With r²SCAN, we obtain for tetragonal Sr₂ScPd₃Sb₄ [P4̄m2] a unscreened plasma energy of free electrons of 3.38 eV, a least unscreened plasma energy over polarisations of 1.25 eV, a lowest plasmon of 13.32 eV, a sunlight absorbed by an opaque piece of 55 %, a daylight through a 10 nm film of 37 % and a width of hyperbolic range of 0.18 eV. Calculations on a randomly substituted solid solution of SnO₀.₀₆₁Se₁.₉₃₉ [P3̄m1] with HSE06 yield a calculated band gap with spin-orbit coupling of 1.26 eV, a least direct gap at the points calculated of 2.03 eV, a calculated gap bowing of 5.20 eV and a bowing with spin-orbit coupling of 4.45 eV. With r²SCAN, we obtain for tetragonal Ca₄In₂N [I4₁/amd] a quadrupole coupling size (N) of 0.444 MHz and a highest NQR line (N) of 0.333 MHz. With r²SCAN, we obtain for orthorhombic Ti₃IrO [Cmcm] a bulk modulus of 207 GPa. Calculations on orthorhombic YRuGa₄ [Pmma] with r²SCAN yield an elastic constant (C44) of 70.0 GPa, an elastic constant (C55) of 56.1 GPa and an elastic constant (C66) of 67.9 GPa. Calculations on a missing N atom in orthorhombic Li₁₀Mg₃Zn₇N₁₀ [C222] with a hydrogen-like model (on r2SCAN's band mass) (remark: a hydrogen-like estimate) yield a defect's donor level by HSE06, below the conduction-band bottom of 0.02 eV. With r2SCAN+DMFT at 600 K with a fixed double counting, paramagnetic, we obtain for tetragonal NbFe₁₂Co₃Be₃₂ [I4̄m2] (double counting: fixed, bands: r2scan, kelvin: 600) a paramagnet's gap by DMFT of 0.0 eV, a paramagnet's largest lasting local moment along one axis by DMFT of 0.86 μB and a largest instantaneous local moment along one axis by DMFT of 1.87 μB. Calculations on Ca4N2ClI [P-6m2] (-3% uniaxial strain along [11-20]) with HSE06 yield a lowest optical phonon at the zone centre (negative if imaginary) of 60.01 cm⁻¹. With r2SCAN+U+rVV10, we obtain for cubic Na₆NiBr₆Cl₂ [Fm3̄m] a magnetic moment of 0.00 μB per atom. With r²SCAN, we obtain for rhombohedral CaAg₂Au₄Ge [R3̄m] a mean Bader charge (Ca) of 1.42 e, a mean Bader charge (Ag) of 0.10 e, a mean Bader charge (Au) of -0.53 e and a mean Bader charge (Ge) of 0.49 e. Calculations on monoclinic MnFe₂Zn₆ [C2/m] with r²SCAN yield a bulk modulus of 110 GPa. Calculations on triclinic BaCaSeS [P1] with r²SCAN yield a hole mass (harmonic mean over directions) of 0.552 m_e, a highest zone-centre vibration of the computed cell of 222.4 cm⁻¹ and an energy of mixing from BaCaS2 and BaCaSe2 in the R-3m structure of 7.135 meV/atom.